{"compound": "BiMnGaO5", "space_group": "Pbam", "system": "temperature: 300", "method": "Boltzmann equation in r2SCAN+U", "remark": "without scattering by spins", "average lattice thermal conductivity at 300 K (r2SCAN+U) [W/(m·K)]": 4.07, "minimum over directions of the lattice thermal conductivity κl at 300 K from Boltzmann transport using r2SCAN with a Hubbard U correction [W/(m·K)]": 3.80, "r2SCAN+U Boltzmann-transport phonon thermal conductivity anisotropy factor (highest/lowest direction) at T = 300 K": 1.19}